Calculated properties

Calculations on the (010) face of Ag1 La2 Si1 (space group P2$_{1}$/m) (8.8 Å thick film) with r2SCAN yield a work function of 2.82 eV.
Calculations on the (100) face of In1 Nb6 Sb1 (space group Pm$\bar{3}$) (terminated by Nb$_{2}$Sb over Nb) with r2SCAN yield a work function of 4.04 eV.
With r2SCAN, we obtain for a 2D slab of Ge1 Mn1 Te3 (space group R$\bar{3}$) (1 ML) a work function of 5.08 eV.
Calculations on the (0001) face of Er1 Mg2 (space group P6$_{3}$/mmc) (terminated by half a layer of Er over 3 Mg) with r2SCAN yield a work function of 3.13 eV.
With r2SCAN, we obtain for the (0001) face of Co2 Ni1 V1 (space group R$\bar{3}$m) (terminated by VNi$_{3}$ over 3 Co) a work function of 4.91 eV.
With HSE06, we obtain for the (10-10) surface of CoMoP2 (space group P63/mmc) (14.2 Å film) a work function of 5.09 eV.
With r2SCAN, we obtain for the (0001) face of Ba6 N6 O1 Os2 (space group R$\bar{3}$) (terminated by Ba$_{3}$OsN$_{3}$ over O) a work function of 2.32 eV.
With r2SCAN+rVV10, we obtain for the (10$\bar{1}$) face of Ag1 Na2 Sb2 (space group C2/m) a work function of 3.64 eV.